First-principles data

r2SCAN+rVV10, with independent particles gives In$_{3}$Te$_{2}$Se$_{2}$ (R$\bar{3}$m, rhombohedral) a film's extinction coefficient k at 193 nm of 2.17, a film's refractive index n at 193 nm of 1.31 and a thickness for an optical density of 3 at 193 nm of 51 nm.

r2SCAN, with independent particles predicts that DyCuGe (P6$_{3}$mc, hexagonal) has a film's extinction coefficient k at 193 nm of 2.21 and a film's refractive index n at 193 nm of 1.49.